Calculated properties

At the GGA-PBEsol level, a substitutional aluminum impurity at the cadmium site (Al_Cd) in Ca₅Cu₂Cd [Fmmm] (1 in 4) shows a DOS within ~0.4 eV of EF of 0.706 states/eV per atom.

At the r²SCAN level, VMnCoIr [Pmmm] shows a zz component of the Co electric-field-gradient tensor in its principal axis system of 2.21 ×10²¹ V/m², an EFG asymmetry parameter η at the Co site of 0.32, an unsigned quadrupole coupling constant (QCC) of Co of 22.5 MHz and a frequency of the uppermost Co NQR line of 4.77 MHz.

According to r2SCAN+rVV10, YGaI2Cl2 [P-1] has a mean atomic volume of 35.0 Å3/atom.

At the r2SCAN+SOC level, MgHgSi2As4 [I-4] (remark: The undoped crystal's own electrons and holes change the coefficient by 10 μV/K or more up to 10¹⁸ per cm³ at 900 K, and the second set's often at heavier doping and lower temperature too. Those values hang on the gap, and on giving electrons and holes the same relaxation time. r2SCAN usually makes a gap too narrow. HSE06 gives these bands a gap of 1.46 eV) shows an undoped electrical conductivity over relaxation time along the a axis at 600 K of 0.00011 ×10¹⁸ per Ω m s, an undoped electrical conductivity over relaxation time along the a axis at 900 K of 0.0094 ×10¹⁸ per Ω m s, a σc/τ (undoped, 600 K) of 6.7e-05 ×10¹⁸ per Ω m s and a σc/τ (undoped, 900 K) of 0.0054 ×10¹⁸ per Ω m s.

At the r2SCAN+rVV10 level, TiO₂(101) (I4₁/amd) deposited on zinc-blende BN(110) shows a work of separation W_sep of 1.39 J m-2, a shortest nearest-neighbour distance across the interface of 1.51 angstrom and an interfacial dipole energy of -1.37 eV.

At the MS0 level, Zr₄Si₂CN [P3̄m1] (-2.25% biaxial strain in the (0001) plane) shows a mean atomic volume of 15.4 Å3/atom.

According to dielectric-dependent PBE0, the Al₀.₉Ho₀.₁O₁.₅/Si insulator-semiconductor interface (remark: a learned potential made the glass; this method failed its lab check; 4f levels left out) has a calculated insulator bandgap Eg of 7.108 eV.

At the r²SCAN level, Sc₂CuSb [Amm2] shows an average volume of scandium atoms by Bader partitioning of 12.8 Å^3, an average volume of copper atoms by Bader partitioning of 24.6 Å^3 and an average volume of antimony atoms by Bader partitioning of 33.0 Å^3.

According to r²SCAN, Sc₃ZrNi₄ [R3̄m] has a Sc 3d orbital occupancy per atom of 1.9, a Sc 3d-band center vs. EF (occupied states) of -2.27 eV, a Zr 4d orbital occupancy per atom of 3.3, a Zr 4d-band center vs. EF (occupied states) of -2.56 eV, a Ni 3d orbital occupancy per atom of 8.9 and a Ni 3d-band center vs. EF (occupied states) of -2.18 eV.

According to HSE, NaHBrCl [Cm] has a calculated direct gap Eg^dir of 5.82 eV, a calculated electronic band gap Eg with SOC included of 5.71 eV and a calculated smallest same-k valence-to-conduction gap with SOC of 5.71 eV.

According to r²SCAN, BiAlO₃ [P4mm] has a spontaneous polarization Ps of 139 μC/cm2, a ferroelectric switching barrier (upper bound) of 73.0 meV/atom, an upper bound on the polar well depth of 73.0 meV/atom, an upper limit on the intrinsic ferroelectric switching field Esw of 15.8 MV/cm and an energy of the nonpolar reference structure relative to the polar phase of 73.0 meV/atom.

According to r2SCAN with HSE06 band edges, interstitial Si in Si2ON2 [Cmc21] has a number of singly occupied orbitals in the +3 charge state of 1, a number of singly occupied orbitals in the +2 charge state of 0.00, a number of singly occupied orbitals in the +1 charge state of 1, a number of singly occupied orbitals in the 0 charge state of 0.00, a number of singly occupied orbitals in the -1 charge state of 1 and a number of singly occupied orbitals in the -2 charge state of 0.00.

At the r²SCAN level, Ti₅ZnGa₃ [P6₃/mcm] shows an unsigned quadrupole coupling constant (QCC) of Ga of 21.9 MHz and a frequency of the uppermost Ga NQR line of 11.0 MHz.

At the r²SCAN level, CaNi₃Si₂ [C2/m] shows an ε2 at 3 eV excluding the intraband (Drude) term of 6.9 and an ε2 at 5 eV excluding the intraband (Drude) term of 6.2.

At the HSE06+D3(BJ) level, Cu₂SnGeO₆ [Pmm2] (remark: not the ground state) shows a mean atomic volume of 11.9 Å3/atom.

According to HSE06+BSE, C₄H₆O₂ [Fdd2] (remark: doubtful: the result may have an error that comes from the set-up or the analysis) has an E_opt (first bright exciton) of 5.151 eV.

At the r²SCAN level, CaCoAuP [P4/nmm] shows a zz component of the Ca electric-field-gradient tensor in its principal axis system of -2.08 ×10²¹ V/m², an EFG asymmetry parameter η at the Ca site of 0.00, an unsigned quadrupole coupling constant (QCC) of Ca of 2.06 MHz, a frequency of the uppermost Ca NQR line of 0.440 MHz, a zz component of the Co electric-field-gradient tensor in its principal axis system of -1.91 ×10²¹ V/m² and an EFG asymmetry parameter η at the Co site of 0.00.

At the r²SCAN level, RbCdIn₆ [P4/mmm] shows a zz component of the Rb electric-field-gradient tensor in its principal axis system of 0.32 ×10²¹ V/m², an EFG asymmetry parameter η at the Rb site of 0.00, an unsigned quadrupole coupling constant (QCC) of Rb of 1.04 MHz, a frequency of the uppermost Rb NQR line of 0.522 MHz, a zz component of the Cd electric-field-gradient tensor in its principal axis system of 1.55 ×10²¹ V/m² and an EFG asymmetry parameter η at the Cd site of 0.00.

At the HSE level, Na₂CdTiO₄ [I4̄] shows a calculated direct gap Eg^dir of 4.89 eV and a calculated electronic band gap Eg with SOC included of 4.35 eV.

At the r2SCAN+rVV10 shifted to the HSE06 gap level, K3Br2Cl [P-3m1] shows a lowest photon energy with direct absorption coefficient α_dir ≥ 1 μm⁻¹ of 5.81 eV, a calculated absorption onset energy minus bandgap of 0.03 eV, a lowest photon energy with direct absorption coefficient α_dir ≥ 10 μm⁻¹ of 6.70 eV, a direct absorption coefficient at 589 nm of 0.00 per μm and an ideal PCE at 0.5 μm absorber thickness (direct transitions only) of 0.0 %.

According to r2SCAN+SOC, Hg₂CdS₃ [Cmc2₁] (remark: The undoped crystal's own electrons and holes change the coefficient by 10 μV/K or more up to 10¹⁸ per cm³ at 600 K and up to 10¹⁹ at 900 K, and the second set's often at heavier doping and lower temperature too. Those values, of which some even have their sign reversed, hang on the gap, and on giving electrons and holes the same relaxation time. r2SCAN usually makes a gap too narrow. HSE06 gives these bands a gap of 1.02 eV) has an undoped a-axis Seebeck coefficient at 300 K of -605 μV/K, an undoped a-axis Seebeck coefficient at 600 K of -292 μV/K, an undoped a-axis Seebeck coefficient at 900 K of -191 μV/K, an undoped b-axis Seebeck coefficient at 300 K of -604 μV/K, an undoped b-axis Seebeck coefficient at 600 K of -291 μV/K and an undoped b-axis Seebeck coefficient at 900 K of -190 μV/K.

At the HSE level, Sc3PTe2 [I4/mmm] shows a lowest q = 0 optical phonon frequency ν_opt (minus sign if imaginary) of 58.18 cm^-1.

At the r2SCAN+U level, V₂SiO₄ [Fd3̄m] shows an isochoric specific heat capacity (298 K) of 0.615 J g⁻¹ K⁻¹.

At the r²SCAN level, MgTi5Pt6 [Immm] shows an average volume of magnesium atoms by Bader partitioning of 5.1 Å^3, an average volume of titanium atoms by Bader partitioning of 9.8 Å^3 and an average volume of platinum atoms by Bader partitioning of 21.8 Å^3.